{"formula": "Li3YN2", "sg": "Ia-3", "xc": "derived from HSE06, and from the study of doping limits (r²SCAN, against HSE06's band edges)", "Fermi energy range ΔEF between the two doping limits [eV]": 1.95}